PBEsol gives monoclinic AgBTe$_2$ [Cc, #9] (at 4 GPa) a volume per atom of 21.9 Å³ per atom. r²SCAN+rVV10 predicts that triclinic C$_6$H$_8$GdNO$_9$S [P-1, #2] has a Curie-Weiss temperature θ$_{CW}$ of 0.61 K. HSE06 predicts that trigonal CoNiSn$_2$ [P-3m1, #164] has a frequency of the lowest Γ-point optical mode (negative values denote imaginary frequencies) of 141.4 cm-1. r2SCAN gives monoclinic MgIn$_2$P$_{12}$N$_{22}$ [Pm, #6] a crystallographic density D$_x$ of 3.19 g/cc, an energy relative to the most stable decomposition products of 36 meV/atom and a cohesive energy (E$_{coh}$) of 4.64 eV/atom. HSE06 predicts that monoclinic diindium selenide (In$_2$Se) [C2/m, #12] has an electronic density of states near the Fermi level (within about 0.2 eV) of 0.170 states/eV per atom. r2SCAN predicts that cubic Sc(BH$_4$)$_3$ [Fm-3c, #226] has a quadrupole asymmetry parameter for hydrogen of 0.22, a magnitude of C$_Q$(H) of 0.119 MHz and a highest zero-field quadrupole resonance frequency of the H nuclei of 0.096 MHz. r2SCAN predicts that hexagonal HoIrSn [P-62m, #189] has a plasma energy of 3.42 eV, a r.m.s. Fermi speed of 3.70 ×10⁵ m/s, an interconnect figure of merit ρλ of 18.3 ×10⁻¹⁶ Ω m², a minimum plasma frequency of 2.89 eV, a plasma frequency along the direction where it is highest of 4.28 eV and an electrical resistivity times electron mean free path (ρ·λ) for transport along the best axis of 11.5 ×10⁻¹⁶ Ω m². r²SCAN+rVV10 predicts that the interface between TiN(001) and MoC(10−11) (tungsten carbide structure) has a separation work of 2.31 J m⁻², a W$_{ad}$ (capped at 2γ_metal) of 2.31 J m⁻², an equilibrium contact angle of 73 ° and a separation between the metal and substrate slabs of 2.20 Å. r²SCAN with HSE06 band edges gives Pm on Ca's site in Ba3Ca2Si2N6 [C2/c] (in the growth that favours it most) (remark: further charges may be stable) a formation energy in the +1 charge state with the Fermi level at the valence band maximum of -1.28 eV and a formation energy in the -1 charge state with the Fermi level at the valence band maximum of 3.69 eV. HSE06 + SOC predicts that hole carriers in monoclinic Li₂ZnGeS₄ [Pc] has a Seebeck coefficient at 600 K and a carrier concentration of 1e+18 cm⁻³ of 672 uV/K, a Seebeck coefficient at 600 K and a carrier concentration of 1e+19 cm⁻³ of 475 uV/K, a Seebeck coefficient at 600 K and a carrier concentration of 1e+20 cm⁻³ of 286 uV/K and a Seebeck coefficient at 600 K and a carrier concentration of 1e+21 cm⁻³ of 128 uV/K. r2SCAN predicts that hexagonal ScTiGe [P-62m, #189] has a partial DOS of Sc 3d states at E$_F$ per eV and Sc atom of 0.56, a partial DOS of Ti 3d states at E$_F$ per eV and Ti atom of 0.83, a partial DOS of Ge 4s states at E$_F$ per eV and Ge atom of 0.008 and a partial DOS of Ge 4p states at E$_F$ per eV and Ge atom of 0.14. HSE06 predicts that Fe2As3S [Pm] has a calculated bandgap of 0.00 eV.